RbFe(SO4)2 (P-3), at 300 K by r²SCAN+U => lattice thermal diffusivity 0.89 mm²/s, isochoric heat capacity 1.93 MJ/(m³ K)